At the r2SCAN with HSE06 band edges level, $\mathrm{Sc_{i}}$ in zircon-type scandium(III) phosphate shows a trap level E$_{t}$ − E$_{v}$ (3+/2+) of 3.68 eV, a trap depth E$_{c}$ − E$_{t}$ (3+/2+) of 3.02 eV, a trap level E$_{t}$ − E$_{v}$ (2+/+) of 4.37 eV, a trap depth E$_{c}$ − E$_{t}$ (2+/+) of 2.32 eV, a trap level E$_{t}$ − E$_{v}$ (+/0) of 4.84 eV and a trap depth E$_{c}$ − E$_{t}$ (+/0) of 1.86 eV.

According to rev-vdW-DF2, Ti2VS3Se3 (Cm) (on the lattice of Mo2VS3Se3) has a mean nearest-neighbour distance of 2.413 Å and an avg. NN distance at the Ti site (6 neighbors) of 2.490 Å.

According to PET-MAD-S 1.6 (machine-learned potential), HfAlC$_{2}$ (P4/mmm) (ε_[001] = -1.2%, uniaxial) has a lowest optical phonon frequency at Γ (imaginary shown as negative) of 232.3 cm-1.

According to DFT-r2SCAN, Na$_{2}$H$_{4}$Te$_{2}$O$_{7}$ (P$\bar{1}$) has an incompressibility of 22 GPa.

According to r2SCAN+rVV10, the (103) surface of Cu(IO3)2 (P21/m) (ending in I over IO3 (out of Cu2I2O6), 2 O, I, O (out of 3 O), Cu2IO3 (out of Cu2I2O6), 2 O, O and I, from the bulk band edges) has a surface electron affinity (EA) of 3.52 eV.

At the r2SCAN+U level, YMn3(BO3)4 (R3) shows a density of states effective mass for electrons of 1.5 mₑ, a conduction-band effective DOS at 300 K of 4.6e+19 per cm³, a gap to the next-higher conduction band in the same spin channel of 0.09 eV, an opposite-spin CB edge relative to the overall CB minimum of 2.39 eV, a m$_{h}$* of 6.9 mₑ and a density of states effective mass of holes of 6.4 mₑ.

According to r2SCAN+rVV10, NaGaTe2 (I4/mcm) has a u$_{rms}$,∥c(Na, 298 K) of 0.187 Å, a root-mean-square displacement of sodium perpendicular to the c axis at 298 K of 0.234 Å, a u$_{rms}$,∥c(Ga, 298 K) of 0.103 Å, a root-mean-square displacement of gallium perpendicular to the c axis at 298 K of 0.135 Å, a u$_{rms}$,∥c(Te, 298 K) of 0.119 Å and a root-mean-square displacement of tellurium perpendicular to the c axis at 298 K of 0.131 Å.

According to r2SCAN+rVV10, C$_{14}$H$_{13}$IN$_{2}$PdS (P$\bar{1}$) has an electron occupation of the 2p subshell per carbon atom of 2.8, a C 2p-band center vs. VBM (occupied states) of -4.91 eV, an electron occupation of the 3p subshell per sulfur atom of 3.8, a S 3p-band center vs. VBM (occupied states) of -3.73 eV, an electron occupation of the 5p subshell per iodine atom of 5.5 and an I 5p-band center vs. VBM (occupied states) of -1.07 eV.

According to DFT-r2SCAN, MgZr(BO$_{3}$)$_{2}$ (R$\bar{3}$) has an incompressibility of 149 GPa.

At the r2SCAN+rVV10 level, a beryllium telluride (110) [F$\bar{4}$3m]/chromium nitride (100) [Fm$\bar{3}$m] junction shows an interface separation energy of 0.41 J m⁻², a shortest film–substrate distance of 3.07 Å and an interfacial dipole of -0.22 eV.

According to DFT-r2SCAN, Ba$_{2}$Ir$_{2}$ZnSn$_{3}$ (Cm) has a density of states at the Fermi level with spin-orbit coupling of 0.44 per eV per atom.

At the DFT-r2SCAN level, Ir$_{6}$ZnGa$_{5}$ (Cmmm) shows an orbital-resolved DOS at E$_{F}$ for Ir 5d (eV⁻¹ per Ir atom) of 0.18, an orbital-resolved DOS at E$_{F}$ for Zn 3d (eV⁻¹ per Zn atom) of 0.007, an orbital-resolved DOS at E$_{F}$ for Ga 4s (eV⁻¹ per Ga atom) of 0.032 and an orbital-resolved DOS at E$_{F}$ for Ga 4p (eV⁻¹ per Ga atom) of 0.051.

At the r2SCAN and r2SCAN+rVV10 level, BiCO$_{3}$ (R$\bar{3}$m) shows a maximum polar-mode LO frequency ω$_{LO}$ of 1528 cm-1.

At the DFT-PBEsol level, the (11-20) surface of NiAl (P3m1) (8.2 Å film) shows a mean nearest-neighbour distance of 2.359 Å, a z$_{max}$ − z$_{min}$ of the slab's atomic positions of 7.241 Å and a shortest interatomic distance of 2.294 Å.

At the DFT (LDA) level, Sn$_{4}$C$_{2}$TeSe (P$\bar{6}$m2) (under 6 GPa pressure) (remark: doubtful) shows a density of states within about 0.2 eV of the Fermi energy of 0.379 states/eV per atom.

At the DFT-r2SCAN level, Sc$_{2}$AgZn$_{3}$ (Fmmm) shows a 11 component of the elastic stiffness tensor in Voigt notation of 114 GPa, a 12 component of the elastic stiffness tensor in Voigt notation of 48.7 GPa, a 13 component of the elastic stiffness tensor in Voigt notation of 51.4 GPa, a 22 component of the elastic stiffness tensor in Voigt notation of 187 GPa, a 23 component of the elastic stiffness tensor in Voigt notation of 59.6 GPa and a 33 component of the elastic stiffness tensor in Voigt notation of 185 GPa.

At the DFT (LDA) level, BaLa$_{2}$SnO$_{6}$ (R$\bar{3}$) shows a lowest optical phonon frequency at Γ (imaginary shown as negative) of 79.78 cm-1.

At the rev-vdW-DF2 level, CaZnGeH (P4/nmm) shows a density of states within about 0.2 eV of the Fermi energy of 0.282 states/eV per atom.

At the DFT-r2SCAN level, VO(PO4) (C2/c) shows an electron occupation of the 3d subshell per vanadium atom of 2.8, a V 3d-band center vs. VBM (occupied states) of -3.84 eV, an electron occupation of the 3p subshell per phosphorus atom of 1.0, a P 3p-band center vs. VBM (occupied states) of -5.31 eV, an electron occupation of the 2p subshell per oxygen atom of 4.9 and an O 2p-band center vs. VBM (occupied states) of -2.89 eV.

At the r2SCAN+rVV10 shifted to the HSE06 gap level, vanadium(IV) sulfide (Fmm2) shows a refractive index at 589 nm for light polarized along a of 3.82, a real part of the refractive index for E ∥ b at 589 nm of 3.35 and a refractive index along the c axis at 589 nm of 3.89.

According to DFT-r2SCAN, GdTa$_{3}$O$_{9}$ (P2$_{1}$/m) has a total magnetic moment per atom of 0.00 Bohr magnetons per atom.

According to DFT-r2SCAN, BaBiF$_{7}$ (Pa$\bar{3}$) has a 11 component of the elastic stiffness tensor in Voigt notation of 68.5 GPa, a 12 component of the elastic stiffness tensor in Voigt notation of 41.8 GPa and a 44 component of the elastic stiffness tensor in Voigt notation of 31.6 GPa.

According to r2SCAN+rVV10, K$_{4}$La$_{3}$NpSe$_{8}$ (R$\bar{3}$m) has a u$_{rms}$,∥c(K, 298 K) of 0.120 Å, a root-mean-square displacement of potassium perpendicular to the c axis at 298 K of 0.136 Å, a u$_{rms}$,∥c(La, 298 K) of 0.109 Å, a root-mean-square displacement of lanthanum perpendicular to the c axis at 298 K of 0.088 Å, a u$_{rms}$,∥c(Np, 298 K) of 0.105 Å and a root-mean-square displacement of neptunium perpendicular to the c axis at 298 K of 0.089 Å.

According to DFT-r2SCAN, the (0001) surface of Mn2Co3 (R-3m) has a surface energy σ of 2.00 J m⁻².